Simulation summary

| crystal | symmetry | theory | unit cell volume [Å³] | number of formula units Z |
|---|---|---|---|---|
| NiCu3 | C2/m | PBEsol | 88.38 | 2 |